* GaAu₂MgLa (space group I4̄m2, tetragonal): DFT (r2SCAN) states at the Fermi level 0.60 per eV per atom
* ordered CuIn₀.₅Al₀.₅Se₀.₅S₁.₅ (space group P1, triclinic): HISS volume 21 Å³ per atom
* Cs₃Mo₆O₃₈P₁₀ (space group P1̄, triclinic): r2SCAN+U bulk modulus 48 GPa
* Ta2Nb2Mn (space group I4/mmm), neutral Ta vacancy, 25-atom cell: optB86b-vdW density of states within about 0.4 eV of the Fermi level 1.067 states/eV per atom
* Ag2ZnSiS4 (space group Pc): DFT (r2SCAN) (remark: without LO-TO splitting) highest zone-center phonon frequency 516 cm⁻¹
* GaCa₄P (space group P4/mmm, tetragonal): DFT (r2SCAN) permittivity at 633 nm (ε1) 4.1, permittivity at 633 nm (ε2) 6.4
* NpMnSrO₅ (space group P1̄, triclinic): r2SCAN+U energy above hull 57 meV/atom, density 6.29 g/cm³, formation energy with spin-orbit coupling -3.040 eV/atom
* Zn(NH₃)CO₃ (space group Pna2₁, orthorhombic): DFT (r2SCAN) refractive indices for light polarised (along a) 1.601, refractive indices for light polarised (along b) 1.582, refractive indices for light polarised (along c) 1.513
* Cs3Ho3NpS8 (space group R-3m): r2SCAN+rVV10 mean Bader charge (Cs) 0.81 e, mean Bader charge (Ho) 1.97 e, mean Bader charge (Np) 2.04 e, mean Bader charge (S) -1.30 e
* GaSiS₃ (space group P3̄1m, trigonal), absolute temperature 600 K: r2SCAN+rVV10 frequency below which heat is carried (50%) 43 cm-1, frequency below which heat is carried (90%) 152 cm-1
* Au(111)/CsBr(110) stack: r2SCAN+rVV10 shortest distance across 3.15 Å, interface dipole 1.39 eV
* WSe₂ (space group P6₃/mmc, hexagonal), Pᵢ diffusion, bulk 2H, 1+ charge state: hybrid DFT (HSE06) (remark: r2SCAN's barrier changed by +0.12 eV from the smaller supercell to the larger, so it may not be converged in the cell's size; At the lowest form or the saddle a carrier is only weakly bound, and spreads over much of the supercell) migration barrier (within the (0 0 1) plane) 1.49 eV
* WNi₄ contact on GaSb(001): DFT (r2SCAN) interface energy 0.66 J/m²
* Ir₅W₄Nb (space group P4/mmm, tetragonal): DFT (r2SCAN) mean Bader basin volume (Nb) 12.8 Å³, mean Bader basin volume (W) 13.1 Å³, mean Bader basin volume (Ir) 17.1 Å³
* In₂ZnMgF₆ (space group Fm3̄m, cubic): hybrid DFT (HSE06) electronic permittivity 3.47, refractive index 1.86, birefringence 0.000, reflectance below the gap 0.091, electronic polarisability 14.8 Å³ per formula unit
* La3Gd5O12 (space group I212121): DFT (r2SCAN) rms displacement at 298 K (La, a) 0.071 Å, rms displacement at 298 K (La, b) 0.072 Å, rms displacement at 298 K (La, c) 0.073 Å, rms displacement at 298 K (Gd, a) 0.067 Å, rms displacement at 298 K (Gd, b) 0.067 Å, rms displacement at 298 K (Gd, c) 0.066 Å